Simulation summary

r²SCAN run on YCo6Ge6 (Immm) finished: nearest neighbours (Co–Ge) = 2.40 Å, nearest neighbours (Ge–Ge) = 2.41 Å, nearest neighbours (Y–Ge) = 2.70 Å
r2SCAN+rVV10 run on TlEuI3 (Cmcm) finished: nearest neighbours (Eu–I) = 3.19 Å, nearest neighbours (Tl–I) = 3.44 Å
r2SCAN+U, at the ground state's structure run on Sr3Lu2Si3O12 (Ia-3d), site: Sr finished: estimated depth of Ce³⁺'s 5d level below the conduction band = 0.92 eV
r²SCAN run on Y6Mg3Zn (P21/m) finished: electrons per atom (filled shells, Y 4d) = 2.3, band centre from the Fermi level (filled shells, Y 4d) = -1.10 eV, electrons per atom (filled shells, Zn 3d) = 9.9, band centre from the Fermi level (filled shells, Zn 3d) = -7.07 eV
r²SCAN run on Nb2V2C3 (R3m) finished: volume = 11.2 Å³/atom
r2SCAN+U run on FeSc2SnO6 (P1) finished: shear modulus = 68.3 GPa, Young's modulus = 182 GPa, Poisson ratio = 0.33, density = 5.11 g/cm³, hydrostatic bulk modulus = 176 GPa, universal anisotropy index = 0.13
SCAN run on Zr2O (P-3m1) finished: density of states within about 0.2 eV of the Fermi level = 0.283 states/eV per atom, mean Fermi velocity = 5.869 10⁵ m/s
r2SCAN+rVV10 run on orthorhombic GeSe(100)/orthorhombic Ag2BaSnSe4(001) junction finished: work of separation = 0.285 J/m², shortest distance across = 3.09 Å, interface dipole = -0.123 eV